DFT results

α-strontium orthophosphate; rev-vdW-DF2; unit-cell volume (hexagonal axes): 500.0 Å³; number of formula units Z: 3
CsP₄N₇ (Pnma); r²SCAN+rVV10; unit-cell volume (Z = 4): 584.2 Å³; volume per atom: 12.17 Å³
ZrTa₆B₄C₅ (R3̄m); DFT (PBEsol); unit-cell volume (hexagonal axes, 48 atoms): 499.2 Å³
intermetallic SrPdSn₃ (I4mm); DFT (r2SCAN); unit-cell volume: 263.4 Å³; number of atoms in the cell: 10
SrGa₂ (strontium digallide) (P6/mmm); DFT (PBEsol); unit-cell volume (3 atoms): 74.98 Å³
ZrCuGe₂ (zirconium copper germanide) (P4/nmm); DFT (r2SCAN); unit-cell volume (Z = 2): 132.0 Å³
intermetallic Ni₂AgCu₃ (P4/mmm); DFT (PBEsol); unit-cell volume (6 atoms): 71.29 Å³
AgCuBr₆ (silver copper bromide) (R3̄); vdW-DF3-opt2; unit-cell volume (hexagonal axes, Z = 3): 618.1 Å³
Tl₆WO₁₂ (thallium tungsten oxide) (R3̄); DFT (r2SCAN); unit-cell volume (hexagonal axes, Z = 3): 776.9 Å³
B2 PdAl (Pm-3m); DFT (PBE); unit-cell volume (Z = 1): 29.12 Å³
intermetallic CaMg₄Cu₂ (P4₂/mnm); DFT (r2SCAN); unit-cell volume: 293.2 Å³; number of formula units Z: 2; volume per atom: 20.94 Å³
In₂AsSb (C222); DFT (PBEsol); unit-cell volume: 196.0 Å³; number of atoms in the cell: 8